MgAg2ZnAl (P3m1, trigonal) by DFT-r2SCAN => energy above hull 71 meV/atom, cohesive energy 2.56 eV/atom, states at Fermi level 0.25 per eV per atom, unenhanced Sommerfeld coefficient 2.95 mJ/(mol K²), density 6.06 g/cm³
GdMg (P4/mmm, tetragonal) by DFT-r2SCAN => energy above hull 0.0 meV/atom, cohesive energy 2.96 eV/atom, states at Fermi level 0.72 per eV per atom, unenhanced Sommerfeld coefficient 3.40 mJ/(mol K²), density 5.33 g/cm³; vs lab value: GdMg (CsCl type, Pm-3m): density 5.442 g/cm³ (powder, 302 K, X-ray diffraction)
CaFe4Sn6 (I-42m, tetragonal) by DFT-r2SCAN => energy above hull 156 meV/atom, cohesive energy 3.66 eV/atom, states at Fermi level 0.51 per eV per atom, unenhanced Sommerfeld coefficient 13.3 mJ/(mol K²), density 7.21 g/cm³, formation energy with spin-orbit coupling 0.008 eV/atom
TiIrS4 (P2/m, monoclinic) by r²SCAN+rVV10 => energy above hull 117 meV/atom, cohesive energy 5.04 eV/atom, states at Fermi level 0.58 per eV per atom, unenhanced Sommerfeld coefficient 8.28 mJ/(mol K²), density 5.60 g/cm³, formation energy with spin-orbit coupling -0.911 eV/atom
Mg8Rh2Pt (C2/m) by DFT-r2SCAN => energy above hull 35 meV/atom, cohesive energy 3.18 eV/atom, states at Fermi level 0.32 per eV per atom, unenhanced Sommerfeld coefficient 8.4 mJ/(mol K²), density 5.15 g/cm³, formation energy with spin-orbit coupling -0.424 eV/atom
Th4AmO10 (I4/mmm, tetragonal) by DFT-r2SCAN => energy above hull 21 meV/atom, cohesive energy 7.58 eV/atom, states at Fermi level 0.11 per eV per atom, unenhanced Sommerfeld coefficient 3.9 mJ/(mol K²), density 10.27 g/cm³, formation energy with spin-orbit coupling -3.978 eV/atom
Ti4ZnSn (Pmmn, orthorhombic) by DFT-r2SCAN => energy above hull 101 meV/atom, cohesive energy 4.13 eV/atom, states at Fermi level 0.39 per eV per atom, unenhanced Sommerfeld coefficient 5.46 mJ/(mol K²), density 6.01 g/cm³, formation energy with spin-orbit coupling -0.215 eV/atom
MnZn3Ga (C2/c, monoclinic) by DFT-r2SCAN => energy above hull 75 meV/atom, cohesive energy 2.12 eV/atom, states at Fermi level 0.37 per eV per atom, unenhanced Sommerfeld coefficient 4.35 mJ/(mol K²), density 7.35 g/cm³
TaZn2In (P4/mmm) by DFT-r2SCAN => energy above hull 120 meV/atom, cohesive energy 3.32 eV/atom, states at Fermi level 0.21 per eV per atom, unenhanced Sommerfeld coefficient 2.00 mJ/(mol K²), density 10.71 g/cm³, formation energy with spin-orbit coupling 0.000 eV/atom
RbCuBr3 (I4/mmm, tetragonal) by r²SCAN+U+rVV10 => energy above hull 0.0 meV/atom, states at Fermi level 0.08 per eV per atom, unenhanced Sommerfeld coefficient 0.95 mJ/(mol K²), density 4.61 g/cm³
Rb2PuZrTe4 (P2/m, monoclinic) by r²SCAN+rVV10 => energy above hull 24 meV/atom, cohesive energy 3.96 eV/atom, states at Fermi level 0.48 per eV per atom, unenhanced Sommerfeld coefficient 9.04 mJ/(mol K²), density 5.93 g/cm³, formation energy with spin-orbit coupling -1.277 eV/atom
Sc2ZrIr3 (Cmmm, orthorhombic) by DFT-r2SCAN => energy above hull 27 meV/atom, cohesive energy 6.90 eV/atom, states at Fermi level 0.34 per eV per atom, unenhanced Sommerfeld coefficient 4.80 mJ/(mol K²), density 12.3 g/cm³, formation energy with spin-orbit coupling -1.028 eV/atom
ScIrGa (P-62m, hexagonal) by DFT-r2SCAN => energy above hull 29 meV/atom, cohesive energy 5.58 eV/atom, states at Fermi level 0.59 per eV per atom, unenhanced Sommerfeld coefficient 4.17 mJ/(mol K²), density 10.01 g/cm³, formation energy with spin-orbit coupling -0.904 eV/atom
TiF (R-3m, rhombohedral) by r²SCAN+U+rVV10 => energy above hull 289 meV/atom, states at Fermi level 0.14 per eV per atom, unenhanced Sommerfeld coefficient 0.66 mJ/(mol K²), density 4.14 g/cm³
Cm5PS4 (R-3m) by DFT-r2SCAN => energy above hull 11 meV/atom, cohesive energy 5.48 eV/atom, states at Fermi level 0.44 per eV per atom, unenhanced Sommerfeld coefficient 1.24 ×10⁻⁴ k_B/K per atom, density 10.2 g/cm³, net moment 0.00 μB per formula unit
GdRu2Ge2 (I4/mmm, tetragonal) by DFT-r2SCAN => energy above hull 0.0 meV/atom, cohesive energy 5.56 eV/atom, states at Fermi level 0.48 per eV per atom, unenhanced Sommerfeld coefficient 5.60 mJ/(mol K²), density 9.41 g/cm³